{"compound": "LaAuS2", "space_group": "Pmma, orthorhombic", "method": "MS1", "remark": "doubtful: the gap is so narrow that the bands may be inverted", "mean electron mass [electron masses]": 0.50}
{"compound": "ScZr2Cu3Al3", "space_group": "Amm2, orthorhombic", "system": "(010) slab, ScCuAl termination above Al", "method": "r2SCAN", "work function [eV]": 4.06}
{"compound": "La2Au2SnGe", "space_group": "P3m1, trigonal", "method": "r2SCAN", "plasma frequency [eV]": 1.13, "rms Fermi velocity [×10⁵ m/s]": 2.74, "resistivity times mean free path [×10⁻¹⁶ Ω m²]": 145, "lowest plasma frequency [eV]": 0.70, "highest plasma frequency [eV]": 1.30, "resistivity times mean free path along best axis [×10⁻¹⁶ Ω m²]": 117}
{"compound": "Ba2Pt4InGe3", "space_group": "P-4m2, tetragonal", "method": "r2SCAN", "electrons per atom (filled shells, In 5p)": 2.0, "band centre from the Fermi level (filled shells, In 5p) [eV]": -3.62, "electrons per atom (filled shells, Ge 4s)": 1.6, "band centre from the Fermi level (filled shells, Ge 4s) [eV]": -8.71, "electrons per atom (filled shells, Ge 4p)": 3.0, "band centre from the Fermi level (filled shells, Ge 4p) [eV]": -3.45}
{"compound": "Sc4In2O9", "space_group": "P-3c1", "system": "Sc vacancy, site 4d at 1/3 2/3 0.31", "method": "r2SCAN with HSE06 band edges", "unpaired electrons (charge +3)": 0.00, "unpaired electrons (charge +2)": 1, "unpaired electrons (charge +1)": 2, "unpaired electrons (charge -2)": 1, "unpaired electrons (charge -3)": 0.00}
{"compound": "Ca4Zn2N2BiSb", "space_group": "P4/mmm, tetragonal", "method": "PBEsol", "bulk modulus [GPa]": 70}
{"compound": "La3Pd2Pt2Ge4", "space_group": "Immm, orthorhombic", "method": "r2SCAN", "wavelength (dip in reflectance) [nm]": 420, "reflectance (dip in reflectance) [%]": 35}
{"compound": "CsCrP2S7", "space_group": "C2, monoclinic", "method": "r2SCAN", "highest phonon frequency [cm-1]": 626, "highest longitudinal phonon frequency at gamma [cm-1]": 615, "mean phonon frequency [cm-1]": 254, "Debye temperature of the mean phonon frequency [K]": 488, "widest phonon gap [cm-1]": 57, "zero point energy [meV/atom]": 47.3}
{"compound": "SrAu2Sn2", "space_group": "C2/m, monoclinic", "method": "r2SCAN", "interband ε2 (0.5 eV)": 34, "interband ε2 (0.75 eV)": 16, "interband ε2 (1 eV)": 13, "interband ε2 (1.25 eV)": 13, "interband ε2 (1.5 eV)": 16, "interband ε2 (2 eV)": 14}
{"compound": "holmium trihydroxide (Ho(OH)3)", "space_group": "P6_3/m, hexagonal", "system": "(10-10) slab, O termination above 2 H", "method": "r2SCAN", "outer atoms move out from slab middle (O) [Å]": -0.01}
{"compound": "B3 BeTe(110) on trigonal La2O3(0001)", "method": "r2SCAN+rVV10", "work of separation [J/m²]": 0.785, "shortest distance across [Å]": 1.50, "interface dipole [eV]": 0.927}
{"compound": "CdZnSe2", "space_group": "P-4m2, tetragonal", "system": "Ni-on-Zn substitution (Ni_{Zn}), in the growth that favours it most", "method": "r2SCAN+rVV10 with HSE06 band edges", "formation energy with Fermi level in mid gap [eV]": 0.53}
{"compound": "scandium sesquitelluride (Sc2Te3)", "space_group": "P-1, triclinic", "lab value": "Sc2Te3 (phase not stated): density = 5.29 g/cm³", "method": "r2SCAN+rVV10", "shear modulus [GPa]": 28.5, "Young's modulus [GPa]": 69.9, "Poisson ratio": 0.22, "density [g/cm³]": 5.27, "hydrostatic bulk modulus [GPa]": 42.3, "universal anisotropy index": 0.04}
{"compound": "ferroelectric lithium metatantalate", "system": "N interstitial (N_{i})", "method": "HSE06", "transition level above valence band (0/-1) [eV]": 3.37, "transition level below conduction band (0/-1) [eV]": 2.03, "transition level above valence band (-1/-3) [eV]": 4.14, "transition level below conduction band (-1/-3) [eV]": 1.26}
{"compound": "AgPd2Zn", "space_group": "Fm-3m, cubic", "system": "started as Fm-3m", "method": "PBEsol", "elastic constant C44 [GPa]": 71.17, "Poisson's ratio (Hill average)": 0.416}
{"compound": "Ni4Pd2O9", "space_group": "P-3c1, trigonal", "method": "r2SCAN+U", "magnetisation [T]": 0.47, "spin polarisation at Fermi level [%]": 100}
{"compound": "Ba3Ti2O3S4", "space_group": "P6_3, hexagonal", "method": "CHGNet 0.3.0 (machine-learned potential)", "lowest optical phonon at the zone centre (negative if imaginary) [cm⁻¹]": 43.39}
{"compound": "chalcopyrite copper aluminum selenide", "space_group": "I-42d, tetragonal", "system": "light: 450, lifetime: 1, gap: HSE06, bands: semilocal, shift: 0.34", "method": "AMSET (on r2SCAN's bands)", "remark": "with an input set by hand", "mobility of electrons in the cell [cm²/(V s)]": 850.7, "mobility of holes in the cell [cm²/(V s)]": 65.8}
{"compound": "TaCrMn4", "space_group": "F-43m, cubic", "method": "r2SCAN", "permittivity at 633 nm (ε1)": 1.7, "permittivity at 633 nm (ε2)": 26}
{"compound": "a-Ge0.3333O0.6667", "system": "Cl interstitial (Cl_{i}), mean over sites", "method": "HSE06", "remark": "this method failed its lab check; a learned potential made the glass", "effective correlation energy U (charge 0) [eV]": 0.06}
{"compound": "NiVO3", "space_group": "P-1, triclinic", "method": "r2SCAN+U", "rms displacement at 298 K (O, a) [Å]": 0.067, "rms displacement at 298 K (O, b) [Å]": 0.069, "rms displacement at 298 K (O, c) [Å]": 0.072}
{"compound": "Li4P3", "space_group": "Pnma, orthorhombic", "method": "r2SCAN", "interband ε2 (3 eV)": 4.6, "interband ε2 (5 eV)": 8.7}
{"compound": "PtS2Cl2", "space_group": "C2/m, monoclinic", "system": "two-dimensional crystal, 2 layers", "method": "rVV10", "cleavage energy [J/m²]": 0.37}
{"compound": "VNiSb", "space_group": "P4/nmm, tetragonal", "method": "r2SCAN", "mean Bader charge (V) [e]": 0.79, "mean Bader charge (Ni) [e]": -0.51, "mean Bader charge (Sb) [e]": -0.28}